## barium praseodymium ruthenium oxide Ba₂PrRuO₆ (space group P4/mmm, no. 123)
PBEsol+SOC results
remark: another spin order may be lower
magnetic moment: 2.51 μB per formula unit

## Eu₂Mg₄SiGe₃ (space group Amm2, no. 38)
r2SCAN results
remark: another spin order may be lower
magnetic moment: 14.29 μB per formula unit

## CrMnAl2 (space group P4/mmm)
HSEsol results
remark: another spin order may be lower
magnetic moment: 7.06 μB per formula unit

## silver palladium bromide Ag₃PdBr₈ (space group R3̄m, no. 166)
r2SCAN+rVV10 results
magnetic moment: 1.66 μB per formula unit

## Y₅CSe₄ (space group I4/m, no. 87)
rev-vdW-DF2 results
magnetic moment: 0.00 μB per formula unit

## strontium zirconium antimonide SrZrSb (space group I4/mmm, no. 139)
r2SCAN+rVV10 results
remark: the magnetic order is undecided
magnetic moment: 0.22 μB per formula unit

## alpha-manganese monosulfide (space group Fm3̄m, no. 225)
AM05 results
remark: in its own antiferromagnetic order
magnetic moment: 0.00 μB per formula unit

## SrYPd2 (space group Pmmn)
r2SCAN results
magnetic moment: 0.00 μB per formula unit

## intermetallic MnIrGa₂ (space group P4/mmm, no. 123)
PBE results
remark: another spin order may be lower
magnetic moment: 2.28 μB per formula unit

## Ti4CoAg3 (space group P4/mmm)
r2SCAN+SOC results
remark: another spin order may be lower
magnetic moment: 4.19 μB per formula unit

## lanthanum copper antimonide LaCuSb₂ (space group P4/nmm, no. 129)
r2SCAN+rVV10 results
magnetic moment: 0.00 μB per formula unit

## monoclinic Nb₁₂O₂₉
r2SCAN results
magnetic moment: 1.41 μB per formula unit

## rhodium tantalum oxide RhTaO₄ (space group I4₁md, no. 109)
r2SCAN+rVV10 results
magnetic moment: 0.00 μB per formula unit

## Sr2MnAs2O9 (space group C2/c)
PBE+U results
remark: another spin order may be lower
magnetic moment: 3.00 μB per formula unit

## Sr2Au3Sb (space group Fmmm)
r2SCAN results
magnetic moment: 0.00 μB per formula unit

## cesium sodium beryllium chloride CsNaBe₂Cl₆ (space group P1, no. 1)
r2SCAN+rVV10 results
magnetic moment: 0.00 μB per formula unit

## 2H-VTe2 (space group P63/mmc)
r2SCAN results
remark: other calculations of this phase find no net moment
magnetic moment: 1.00 μB per formula unit

## tantalum tungsten silicide Ta₂W₃Si₁₀ (space group I4/mmm, no. 139)
r2SCAN+rVV10 results
magnetic moment: 0.00 μB per formula unit

## Cd2(PO4)F (space group C2/c)
HSE06 results
magnetic moment: 0.00 μB per formula unit

## intermetallic Ni₂ZnAl (space group P4/mmm, no. 123)
r2SCAN results
magnetic moment: 0.00 μB per formula unit

## MgHg2CdGe2Si2P8 (space group P1)
r2SCAN results
magnetic moment: 0.00 μB per formula unit

## strontium molybdenum oxide Sr₈Mo₈O₂₃ (space group I4/mmm, no. 139)
r2SCAN results
magnetic moment: 0.50 μB per formula unit

## Hf2Mn3Co (space group R-3m)
LDA results
magnetic moment: 0.63 μB per formula unit

## intermetallic Mn₂Al₉ (space group P2₁/c, no. 14)
r2SCAN results
magnetic moment: 0.00 μB per formula unit